{"compound": "Cu2MgO4", "space_group": "I41/amd", "system": "at 600 K", "method": "r2SCAN", "phonon frequency below which 50% of the heat is carried for a grain size of 100 nm [cm-1]": 119, "phonon frequency below which 90% of the heat is carried for a grain size of 100 nm [cm-1]": 290}
{"compound": "CdPb6Se7", "space_group": "I4/mmm", "method": "HSE06", "enthalpy of formation [eV atom⁻¹]": -0.6}
{"compound": "V4MgCu3O14", "space_group": "P1", "method": "r²SCAN+U, with HSE06's ε∞", "ε(0)": 8}
{"compound": "Ag2MgBa2", "space_group": "C2/m", "method": "r2SCAN", "volume per atom [Å3/atom]": 34}
{"compound": "Ag2O3", "space_group": "Fdd2", "system": "at 600 K", "method": "r2SCAN", "a-axis lattice thermal conductivity [W/m-K]": 15, "lattice thermal conductivity κ_l in the b direction [W/m-K]": 11, "lattice part of the thermal conductivity along c [W/m-K]": 5.7}
{"compound": "(0 0 1)-oriented In2CuSb2 surface", "space_group": "P21/c", "system": "d_slab = 8.4 Å", "method": "HISS+SOC", "theoretical band gap [eV]": 0.0}
{"compound": "Ag4Ba4Si2Te9", "space_group": "Pbam", "system": "neutral Va_Ag, 4g site at (0.23, 0.12, 0), under Ag-rich conditions", "method": "r²SCAN+rVV10", "defect formation energy without geometry optimisation [eV]": 0.14}
{"compound": "Al2Pt4HfSc", "space_group": "P-6m2", "method": "r2SCAN", "real dielectric function ε_1(633 nm)": 5.3, "imaginary relative permittivity (2nk) at 633 nm": 13}
{"compound": "Hf4CN3", "space_group": "Cmmm", "system": "at the lattice parameters of Ti4CN3", "method": "r2SCAN", "average nearest-neighbor distance [Å]": 2.127, "avg. NN distance at the Hf site (6 neighbors) [Å]": 2.131}
{"compound": "YSi (010) grown on Fe3Al (110)", "method": "r²SCAN+rVV10", "interfacial work of separation [J/m^2]": 2.19, "minimum interfacial distance [Å]": 2.89, "work function difference (YSi minus Fe3Al) [eV]": -2.25}
{"compound": "CdK3B5O10", "space_group": "P21/c", "method": "r2SCAN", "energy above the convex hull [meV/atom]": 2, "cohesive energy [eV atom⁻¹]": 5.72, "density ρ [g/cm3]": 2.88}
{"compound": "Sr2SCl2", "space_group": "P-3m1", "system": "at the lattice parameters of Ca2SCl2", "method": "r²SCAN+D3(BJ)", "frequency of the lowest Γ-point optical mode (negative values denote imaginary frequencies) [cm-1]": 90.73}
{"compound": "MoCs3F6", "space_group": "Fm-3m", "method": "r²SCAN+U", "remark": "the magnetic order is undecided", "saturation magnetisation μ_0M_s [T]": 0.15, "E(lowest non-FM order) − E(FM) [meV per magnetic atom]": 0.0}
{"compound": "B4AlSb3As2", "space_group": "Imm2", "system": "ε = +2.25% along [001], all other strain components zero", "method": "PET-MAD-S 1.6 (machine-learned potential)", "remark": "without LO-TO splitting", "maximum zone-center phonon frequency (no LO-TO splitting) [cm-1]": 618}
{"compound": "Ir5Ti", "space_group": "Cmmm", "system": "neutral Va_Ir (site 3 of 3), 36-site supercell", "method": "HSE06", "N(E) within ~0.4 eV of E_F [states/eV per atom]": 0.606}
{"compound": "MgCs2H4", "space_group": "I4/mmm", "method": "r2SCAN", "electron DOS effective mass [m_0]": 1.2, "N_c at 300 K [per cm³]": 3.1e+19, "energy separation to the next conduction band [eV]": 1.15, "effective mass (holes) [m_0]": 1.2, "valence-band density-of-states effective mass [m_0]": 3.7, "N_V (300 K) [per cm³]": 1.8e+20}
{"compound": "RhMoO4", "space_group": "I41md", "method": "HSE06", "theoretical smallest direct band-gap energy E_g,dir [eV]": 1.60}
{"compound": "beta-cristobalite SiO2", "space_group": "I-42d", "system": "+3% biaxial strain in the (110) plane", "method": "PBEsol", "E_strained − E_unstrained [meV/atom]": 6.878, "mean in-plane stress σ_∥ (positive = tensile) [GPa]": 2.355}
{"compound": "SnCdCuAgSeS3", "space_group": "P1", "system": "-1.5% isotropic strain within the (010) plane", "method": "MVS", "theoretical band gap [eV]": 0.8}
{"compound": "AlGa2Zr2", "space_group": "Fdd2", "method": "r2SCAN", "3p orbital population per Al atom (occupied states)": 2.2, "aluminum 3p band centre (filled states only, Fermi level at zero) [eV]": -3.29}
{"compound": "TaNbNi", "space_group": "Cmmm", "method": "PBEsol", "N(E) within ~0.4 eV of E_F [states/eV per atom]": 0.854, "polycrystalline shear modulus in the Voigt-Reuss-Hill approximation [GPa]": 68.84, "Young's modulus (Voigt–Reuss–Hill average) [GPa]": 186.1, "largest normal-mode wavenumber at the simulation cell's Brillouin-zone center [cm-1]": 244.5, "energy of mixing ΔE_mix (reference states: Ta2Ni and Nb2Ni, both in space group Fmmm) [meV/atom]": -1.635, "Poisson's ratio ν_H in the Hill approximation": 0.351}
{"compound": "(01-15)-oriented YbGeF6 surface", "space_group": "R-3", "method": "r2SCAN", "electron work function [eV]": 5.3}
{"compound": "CuMgYP2", "space_group": "P3m1", "system": "mobile holes (h⁺)", "method": "r²SCAN + spin-orbit coupling", "remark": "The undoped crystal's own electrons and holes change the coefficient by 10 μV/K or more up to 10¹⁹ per cm³ at 600 K and up to 10¹⁹ at 900 K, and the second set's often at heavier doping and lower temperature too. Those values hang on the gap, and on giving electrons and holes the same relaxation time. r2SCAN usually makes a gap too narrow. HSE06 gives these bands a gap of 0.77 eV", "peak τ-scaled power factor σS²/τ at 300 K [×10¹⁰ W/(m K² s)]": 6.3, "peak τ-scaled power factor σS²/τ at 600 K [×10¹⁰ W/(m K² s)]": 17, "peak τ-scaled power factor σS²/τ at 900 K [×10¹⁰ W/(m K² s)]": 30}
{"compound": "AgPd2Zr", "space_group": "Pmmn", "method": "r2SCAN", "remark": "metallic, and in good metals electrons carry most of the heat", "Pugh's ratio B/G": 2.99, "compressional wave velocity [km/s]": 4.76, "speed of sound (transverse waves) [km/s]": 2.29, "Debye sound velocity v_D [km/s]": 2.57, "Debye temperature [K]": 299, "κ_ph,min [W/m-K]": 0.79}
{"compound": "(1 2 1)-oriented Sn2Mg5Sr surface", "space_group": "Immm", "method": "r2SCAN", "electron work function [eV]": 3.7}
{"compound": "Sr2MnCrCmO7", "space_group": "I4mm", "method": "HSE06", "largest site-projected moment magnitude in the curium atomic spheres [Bohr magnetons]": 6.67, "maximum absolute local magnetic moment on Mn (atomic-sphere integration) [Bohr magnetons]": 2.84, "maximum absolute local magnetic moment on Cr (atomic-sphere integration) [Bohr magnetons]": 2.20}
{"compound": "pyroxene-type GaBiO3", "method": "HSE06", "theoretical band gap [eV]": 3.1}
{"compound": "In3ZnY3Ge2", "space_group": "P-62m", "method": "r2SCAN", "reflectance at 450 nm [%]": 58, "reflectance at 550 nm [%]": 53, "reflectance at 633 nm [%]": 55, "reflectance at 650 nm [%]": 56}
{"compound": "TiNb(PO4)3", "space_group": "R3c", "method": "r2SCAN", "elastic stiffness constant C11 [GPa]": 235, "elastic stiffness constant C12 [GPa]": 113, "elastic stiffness constant C13 [GPa]": 80.0, "elastic stiffness constant C33 [GPa]": 74.4, "elastic stiffness constant C44 [GPa]": 53.6, "elastic stiffness constant C14 [GPa]": -11.0}
{"compound": "SnGaAgSe4", "space_group": "I-4", "system": "T/K = 600", "method": "r²SCAN+rVV10", "phonon thermal conductivity [W/m-K]": 0.93, "lattice thermal conductivity κ_l in the absence of isotopic disorder [W/m-K]": 0.93, "lattice contribution to the thermal conductivity with 100 nm grains [W/m-K]": 0.69, "thermal diffusivity α (lattice only) [mm²/s]": 0.61, "volumetric specific heat at constant volume [MJ/(m³ K)]": 1.53, "anharmonic phonon line width in % of frequency (heat-capacity-weighted average)": 5.1}
{"compound": "Zn2Ag4CaSr5", "space_group": "C2/m", "method": "PBEsol", "volume per atom [Å3/atom]": 28}
{"compound": "Cr (110)/C-terminated antiperovskite-type Ti3AlC (001)", "method": "r²SCAN+rVV10", "interfacial work of separation [J/m^2]": 3.70, "metal–substrate work of adhesion W_a (not exceeding 2σ_metal) [J/m^2]": 3.70, "film–substrate separation [Å]": 1.68}